Computed values

| crystal | space group | case | theory | remark | result | lab value |
|---|---|---|---|---|---|---|
| Mn2Ga2S5 | No. 164 | - | r²SCAN+rVV10 | - | E_f -0.9 eV/atom | - |
| cubic Si (100) deposited on rhombohedral RbLaO2 (0001), lattice match 3 | - | - | r²SCAN+rVV10 with HSE06 band edges | - | Ev(Si) - Ev(RbLaO2) 0.497 eV; Ec(Si) - Ec(RbLaO2) -3.13 eV | - |
| TaW4 | No. 2 | - | LAK | - | computed Eg 0.0 eV | - |
| K2WMo2ReO12 | No. 166 | spin-orbit: if heavy | the Boltzmann equation for a metal (on r²SCAN's electron-phonon coupling, with PBEsol's spin-orbit correction) | - | resistivity due to electron-phonon scattering at 300 K 16.13 uOhm cm; minimum over directions of the phonon-limited resistivity ρ at 300 K (r2SCAN, with SOC correction if any) 11.62 uOhm cm; ρ_max/ρ_min over directions (r2SCAN, SOC-corrected where applicable) 6.16; electronic mean free path ℓ at T = 300 K from r²SCAN, with any spin–orbit coupling correction included 18.1 nm; Drude relaxation time at 300 K (r2SCAN, with any spin-orbit correction) 25.0 fs; line resistivity at 8 nm linewidth and 300 K (square cross-section, r2SCAN with any spin-orbit coupling correction) 29.6 uOhm cm | - |
| chalcopyrite BeGeP2 | - | - | r²SCAN | - | ΔE_hull 0.0 meV/atom; crystal binding energy relative to isolated atoms 3.95 eV/atom; ρ 3.41 g/cm³ | - |
| pyrite-type platinum diarsenide | - | - | optB86b-vdW | - | longitudinal velocity of sound 4.98 km/s; speed of sound (shear) 2.89 km/s; Debye characteristic temperature 360 K | Debye temperature 325 K (approximate) |
| NdRh3Si2 | No. 191 | - | r²SCAN | - | mean net atomic charge of Nd from Bader analysis 1.68 e; mean net atomic charge of Rh from Bader analysis -0.92 e; mean net atomic charge of Si from Bader analysis 0.54 e | - |
| Cs2KRhF6 | No. 225 | - | r²SCAN + SOC | - | valence-band ΔSO 0.24 eV; valence-band spin splitting 0.00 meV; coefficient α of the SOC-induced valence-band spin splitting 0.00 eV Å; spin-splitting energy ΔE (CB) 0.00 meV; conduction-band spin-splitting constant α 0.00 eV Å | - |
| La5PdZn4 | No. 123 | - | r²SCAN | - | La-5d N(EF) per eV per La atom 1.24; La-4f N(EF) per eV per La atom 0.13; Pd-4d N(EF) per eV per Pd atom 0.15; Zn-3d N(EF) per eV per Zn atom 0.019 | - |
| Pt (111)/1L-antimonene junction | - | - | r²SCAN+rVV10 with HSE06 band edges | this method failed a lab check: a barrier's change between two contacts, against spectra | n-type Schottky barrier 0.961 eV; p-type Schottky barrier 0.509 eV | - |
| LaY2Sn | P4/mmm | - | rev-vdW-DF2 | - | V/N 31 A^3/atom | - |
| BaMgB2O5 | No. 14 | T = 300 K | r²SCAN | - | a-axis phonon thermal conductivity κph 1.5 W/m-K; lattice thermal conductivity along the b axis 2.2 W/m-K; κL along c 1.7 W/m-K | - |
| KInAs2O7 | No. 2 | - | r²SCAN shifted to the HSE06 gap | - | long-wavelength refractive index 1.69; high-frequency dielectric constant 2.84; RI at 589 nm 1.71; Δn(λ → ∞) 0.010; Δn at 589 nm 0.011; Abbe coefficient 47 | - |
| Mg6SnO8 | No. 225 | Mg-site vacancy, at the defect's most favorable μ limit | r²SCAN with HSE06 band edges | The perfect crystal gains by a distortion that a defect or a carrier set off in another calculation, so it is probably unstable at 0 K, and these numbers are for the undistorted form | formation energy (EF = Eg/2) 1.25 eV | - |
| As2Te3O11 | No. 2 | T = 300 K | r²SCAN+rVV10 | - | wavenumber below which vibrational modes carry 50% of the heat current 41 cm^-1; wavenumber below which vibrational modes carry 90% of the heat current 129 cm^-1 | - |
| Cd2Ge2Sb3N (100) | No. 5 | - | r²SCAN | - | surface energy per unit area 0.5 J m⁻² | - |
| La5O2NS4 (010) | No. 12 | terminated by La5O2NS4 over La5O2NS4, from the bulk band edges | HSE | - | surface electron affinity (EA) 2.1 eV | - |
| Ti3PtP2 | No. 25 | - | r²SCAN+rVV10 | - | V/N 14 A^3/atom | - |
| Cu2MoO5 | No. 12 | - | derived from displacements and Berry phases for the dielectric response (r²SCAN) | - | mean infrared-active phonon frequency 136 cm^-1 | - |
| chalcopyrite lithium gallium ditelluride | No. 122 | - | r²SCAN+rVV10 shifted to the HSE06 gap | - | long-wavelength refractive index 2.60; high-frequency dielectric constant 6.76; RI at 589 nm 2.88; Δn(λ → ∞) 0.025; Δn at 589 nm 0.064; direct absorption onset at α = 1 μm⁻¹ 2.75 eV | - |
| MgCdSeTe | Cc | - | optB86b-vdW | - | CBM effective mass 0.13 mₑ | - |
| ilmenite-type CaSnO3 (10-14) grown on cubic ScPdSb (110) | - | - | r²SCAN+rVV10 | - | work of separation W_sep 1.70 J m⁻²; minimum distance across the interface d_min 1.87 angstrom; interface dipole -0.236 eV | - |
| amorphous Ge46Si17Se37 | - | - | r²SCAN | a learned potential made the glass | static k value 17.719 | - |
| ordered Hf0.5Zr0.5In0.5Ga0.5 | No. 99 | - | GGA-PBEsol | - | bulk modulus 112 GPa | - |